Computed values

When the (001) surface of monoclinic La4Co2Sn5 in C2/m (Sn termination above 2 La) is calculated with DFT (r2SCAN), the surface energy is 1.08 J/m². We ran the static χ⁽²⁾, static, by perturbation theory on monoclinic Ti(NO3)4 in P2_1/c and found that its largest static d for like polarisations is 0.00 pm/V and its powder-averaged static d is 0.00 pm/V. We ran DFT (r2SCAN) on cubic Pt3In7 in Im-3m (evaluated at temperature T = 300 K) and found that its median free path (heat carriers) is 41 nm, its median speed (heat carriers) is 1.9 km/s and its median lifetime (heat carriers) is 23 ps. We ran DFT (r2SCAN) on hexagonal Y2PdAl3 in P6_3/mmc and found that its interband ε2 (3 eV) is 11 and its interband ε2 (5 eV) is 9.5. We ran PBEsol+U on tetragonal Cs2NiF5 in P4/mmm and found that its largest spin moment on one atom is 0.878 μB. We ran DFT (r2SCAN) on delafossite LaCuO2 in R-3m and found that its isochoric specific heat at 298 K is 0.358 J/(g K). We ran r2SCAN+rVV10 on monoclinic HgCd2Te3 in Cc and found that its electron mass (at 11° from [101]) is 0.062 m_e and its electron mass (across that direction) is 0.063 m_e. We ran DFT (r2SCAN) on the (0001) surface of rhombohedral ScAlCO in R-3m (half a layer of Sc termination above O, from the bulk band edges) and found that its surface electron affinity is 1.91 eV. When monoclinic SrLaScTiO6 in Pc (spin-restricted) is calculated with DFT (r2SCAN), the shear modulus is 92.4 GPa and the Young's modulus is 236 GPa. When monoclinic Hf8C4N3 in C2/m is calculated with DFT (r2SCAN), the mean Bader charge (Hf) is 1.85 e, the mean Bader charge (C) is -2.22 e and the mean Bader charge (N) is -1.97 e. When tetragonal WCo8 in I4/mmm is calculated with DFT (r2SCAN), the volume is 11.3 Å³ per atom. When tetragonal LaMgNiSn2 in P4/nmm is calculated with DFT (r2SCAN), the states at Fermi level with spin-orbit coupling is 0.37 per eV per atom. When NbV2Co9 in P4/mmm is calculated with DFT (r2SCAN), the quadrupole coupling size (V) is 0.253 MHz and the highest NQR line (V) is 0.054 MHz. We ran DFT (r2SCAN) on ε-Bi2O3 in Pccn and found that its shear modulus is 25 GPa and its Young's modulus is 59 GPa. Experiment gives Bi2O3 (β (tetragonal)) a Young's modulus of 90 GPa (490 nm film on fused quartz, (021) oriented, nanoindentation). We ran DFT (r2SCAN) on Zr4O in Pm-3m and found that its colour CIELAB (L*) is 83, its colour CIELAB (a*) is 0.00, its colour CIELAB (b*) is 1 and its colour CIELAB (C*) is 1. When monoclinic LaEuAu2 in P2_1/m is calculated with DFT (r2SCAN), the nearest neighbours (Au–Au) is 3.02 Å, the nearest neighbours (Eu–Au) is 3.13 Å and the nearest neighbours (La–Au) is 3.15 Å. We ran BLYP on tetragonal HfMnAu4 in P4/mmm and found that its density of states within about 0.2 eV of the Fermi level is 0.440 states/eV per atom, its spin polarisation near the Fermi level is 12.14 % and its largest spin moment on one atom is 3.891 μB. When ZrNi7 in P-6m2 is calculated with DFT (r2SCAN), the volume is 11.7 Å³ per atom. We ran r2SCAN+rVV10 on orthorhombic BaSrZnS3 in Pnma and found that its mean Bader basin volume (Ba) is 25.6 Å³, its mean Bader basin volume (Sr) is 19.2 Å³, its mean Bader basin volume (Zn) is 13.1 Å³ and its mean Bader basin volume (S) is 30.8 Å³. When monoclinic Ba8Sr2Ca in C2/m is calculated with DFT (r2SCAN), the log moment slope with log volume is 0.45 and the hydrostatic bulk modulus is 9.3 GPa. We ran DFT (r2SCAN) on Zr2FePtSb2 in I-42d (remark: without LO-TO splitting) and found that its top optical phonon is 249 cm⁻¹. When GeTeSe glass (atomic ratio Ge:Te:Se = 27:28:45) is calculated with r2SCAN+rVV10 (remark: a learned potential made the glass), the density is 4.627 g/cm³, the Young's modulus is 15.450 GPa, the mean coordination is 2.543, the mean bond length is 2.479 Å and the formation energy is -0.103 eV/atom. We ran DFT (r2SCAN) on tetragonal Ag5OF4 in I4/m and found that its energy of formation is -0.92 eV per atom. We ran r2SCAN+rVV10 on orthorhombic Mn2CrTe4 in Imma and found that its electrons per atom (filled shells, Mn 3d) is 5.4, its band centre from the Fermi level (filled shells, Mn 3d) is -3.76 eV, its electrons per atom (filled shells, Cr 3d) is 4.8, its band centre from the Fermi level (filled shells, Cr 3d) is -2.31 eV, its electrons per atom (filled shells, Te 5s) is 1.8 and its band centre from the Fermi level (filled shells, Te 5s) is -11.51 eV. We ran DFT (r2SCAN) on rhombohedral Pd3ZnIn3 in R-3m and found that its wavelength (dip in reflectance) is 400 nm and its reflectance (dip in reflectance) is 43 %. When orthorhombic Ni4CuZn in Cmmm is calculated with DFT (r2SCAN), the net moment is 0.00 μB per atom. We ran DFT (r2SCAN) on orthorhombic RhIr5Ga6 in Cmmm and found that its electrons per atom (filled shells, Rh 4d) is 8.4, its band centre from the Fermi level (filled shells, Rh 4d) is -3.41 eV, its electrons per atom (filled shells, Ir 5d) is 8.1, its band centre from the Fermi level (filled shells, Ir 5d) is -3.75 eV, its electrons per atom (filled shells, Ga 4s) is 1.0 and its band centre from the Fermi level (filled shells, Ga 4s) is -8.76 eV. When orthorhombic SrPtSn2 in Immm is calculated with DFT (r2SCAN), the reflectance (450 nm) is 44 %, the reflectance (550 nm) is 46 %, the reflectance (633 nm) is 49 % and the reflectance (650 nm) is 49 %. When the (110) surface of monoclinic Ca2ZnGa6 in C2/m (10.1 Å thick film) is calculated with DFT (PBEsol) (remark: doubtful: the cells may differ in a second way, such as a distortion that only some of them made, so their differences needn't come from the stated change), the work function is 3.27 eV. We ran PET-OMat-S (machine-learned potential) on tetragonal ordered Sn0.5Ge0.5S2 in P-42c and found that its lowest optical phonon at the zone centre (negative if imaginary) is 61.81 cm⁻¹. When monoclinic Co2TaSe3 in P2_1/m is calculated with r2SCAN+rVV10, the net moment is 0.00 μB per atom. We ran DFT (r2SCAN) on a neutral copper antisite on the magnesium site in cubic MgPtCu4 in F-43m (24-atom simulation cell, with respect to the elemental phases) and found that its defect formation energy is 1.47 eV.